Calculated properties

r2SCAN predicts that Sr₂MgTeO₆ in C2/m, no. 12 has a vertical energy gap from the conduction band edge to the next band up of 1.79 eV, a minimum VB1–VB2 splitting over states near the VBM of 0.00 eV, a smallest principal effective mass of holes of 1.32 m_0, a hole effective mass in the heaviest direction of 4.54 m_0, a splitting between the spin-up and spin-down valence band maxima of 0.00 eV and a VB1–VB2 splitting at the VBM of 0.02 eV. r2SCAN+rVV10 gives GaGeO₂(AsO₄) in C2, no. 5 a vertical energy gap from the conduction band edge to the next band up of 1.96 eV, a minimum VB1–VB2 splitting over states near the VBM of 0.04 eV, a smallest principal effective mass of holes of 7.02 m_0, a hole effective mass in the heaviest direction of 43.21 m_0, a splitting between the spin-up and spin-down valence band maxima of 0.00 eV and a VB1–VB2 splitting at the VBM of 0.18 eV.